Simulation summary

## IrNiIn4 in P4/mmm
OFR2 results
volume of the unit cell (6 atoms): 121.3 Å³

## CrNi2Rh in Pmm2
DFT-r2SCAN results
conventional cell volume (Z = 1): 47.60 Å³

## C3H9ClSn in P21/m
rVV10 results
conventional cell volume (Z = 2): 319.5 Å³

## Pb2As2STe4 in R3m
rVV10 results
cell volume (hexagonal axes): 843.0 Å³
number of atoms in the cell: 27

## Ag3VS3Se in R3m
DFT-PBEsol results
conventional cell volume (hexagonal axes, 24 atoms): 615.2 Å³

## KCo2ScCl8 in C2/m
r2SCAN+U+rVV10 results
cell volume V (24 atoms): 626.9 Å³

## Mg2Ge2SbAs2P in C2
DFT-PBEsol results
volume of the unit cell: 405.7 Å³
number of formula units Z: 2

## CuAl in P-6m2
DFT-r2SCAN results
unit cell volume (Z = 1): 26.51 Å³

## WFe3 in Pm-3m
EAM (force field) results
unit cell volume: 48.77 Å³
number of formula units Z: 1

## orthorhombic Bi2Se3
DFT-PBEsol results
volume of the conventional unit cell: 548.5 Å³
number of atoms in the cell: 20

## HfZrSe4 in P-4m2
SevenNet-0 (machine-learned potential) results
cell volume (6 atoms): 142.0 Å³
volume per atom: 23.66 Å³

## CuAu-ordered AlGaAs2 in P-4m2
GFN1-xTB (tight binding) results
unit cell volume: 91.25 Å³
number of formula units Z: 1

## W2V2STe7 in P3m1
r2SCAN+rVV10 results
unit cell volume: 297.6 Å³
number of formula units Z: 1

## MgLa2C2 in I4/mmm
DFT-PBEsol results
volume of the unit cell (Z = 2): 205.7 Å³
volume per atom: 20.57 Å³

## NaLi3Cu4S4 in C2/m
HSE12s results
remark: doubtful: this method may have relaxed the cell to another structure than the given one
volume of the unit cell: 364.2 Å³
number of formula units Z: 2

## PbS in P4/ncc
r2SCANh results
conventional cell volume (Z = 20): 1099 Å³

## InAlP2 in I-42d
DFT-HSE06 results
conventional cell volume: 365.4 Å³
number of formula units Z: 4

## Pd5Li in Cmmm
DFT-r2SCAN results
unit cell volume: 173.4 Å³
number of formula units Z: 2
volume per atom: 14.45 Å³

## C10H4Bi2S2 in P21/c
r2SCAN+D3(BJ) results
unit cell volume (Z = 2): 510.4 Å³

## Sr3Pd3CdAs4 in Pmmm
DFT-r2SCAN results
unit cell volume: 246.2 Å³
number of formula units Z: 1

## MnPdO4 in C2/m
SevenNet-l3i5+D3(BJ) (machine-learned potential) results
conventional cell volume (12 atoms): 135.2 Å³
volume per atom: 11.27 Å³

## Y4RuNi in I422
r2SCAN+rVV10 results
unit-cell volume (12 atoms): 286.1 Å³
volume per atom: 23.84 Å³

## GaSbSe3 in Pnma
PBE+D3(BJ) results
cell volume V (20 atoms): 531.4 Å³
volume per atom: 26.57 Å³

## PtSTe in F-43m
HISS results
cell volume (Z = 16): 1181 Å³